Simulation summary

compound	space group	case	theory	remark	result
Cs2NaCoH6	P-3m1	-	r²SCAN	-	conduction-band effective mass 1.10 mₑ
MoRh2Zn	P4/mmm	-	vdW-DF-cx	-	E_form -0.4 eV per atom
MnUSe3	Cmcm	-	r2SCAN shifted to the HSE06 gap	-	theoretical onset–gap separation (E_onset − E_gap) 0.34 eV; direct absorption onset at α = 10 μm⁻¹ 1.62 eV; optical absorption coefficient for vertical transitions at a wavelength of 589 nm 21 per μm; ideal solar cell efficiency for a 0.5 μm thick absorber with direct absorption only 22.8 %
Im-3m Ta(110) on P42/mnm TiO2(100)	-	-	r2SCAN+rVV10	this method failed a lab check: work of separation	ideal work of separation 2.52 J m-2
Sc5CBi2Sb	P4/mmm	-	r²SCAN	-	carbon site moment -0.05 μB
CsAlO2	Fd-3m	-	HSE	-	theoretical bandgap energy 6.1 eV
SrRu2O6	P-31m	+0.75% shear strain between [1-100] and [0001]	vdW-DF3-opt2	-	wavenumber of the lowest-lying optical phonon at the Brillouin zone centre (negative if imaginary) 101.3 1/cm
Zr3Ir2Si3	Cmcm	-	r²SCAN	-	imaginary part of the interband dielectric function at 0.5 eV 38; imaginary part of the interband dielectric function at 0.75 eV 22; imaginary part of the interband dielectric function at 1 eV 18; imaginary part of the interband dielectric function at 1.25 eV 18; imaginary part of the interband dielectric function at 1.5 eV 20; imaginary part of the interband dielectric function at 2 eV 18
BaRu2P2(101)	I4/mmm	top layer a half layer of Ba, then Ru	r²SCAN	-	electron work function 2.9 eV
Zn2GeSiN4	I-4	-	HSE	-	electronic dielectric constant 4.91; refractive index n 2.21; Δn 0.007; normal-incidence reflectance below the band gap 0.143; α_e 11.6 Å³ per formula unit
LaHfRh2	P4/mmm	-	r²SCAN	-	E_form -0.8 eV per atom
tetragonal AlInAs2(100) [zincblende (110)] grown on cubic SnTe(100)	-	-	r2SCAN+rVV10	-	ideal work of separation 0.67 J m-2; shortest nearest-neighbour distance across the interface 2.64 angstrom; interfacial dipole 0.42 eV